Simulation summary

amorphous Ge32As28Se40; r2SCAN+rVV10 (remark: a learned potential made the glass); mean Born effective charge (BEC) on arsenic atoms -0.05 e; mean Born effective charge (BEC) on germanium atoms 2.10 e; mean Born effective charge (BEC) on selenium atoms -1.66 e
BaMn2O8 (space group No. 70); r²SCAN; net magnetic moment μ 0.0 μ_B/atom
Au7InGe2 (space group No. 139); GGA-PBEsol; heat of formation 0.0 eV per atom
Cs4AgIBr2 (space group P2/m); r2SCAN+SOC; r²SCAN energy gap with spin-orbit interaction 2.36 eV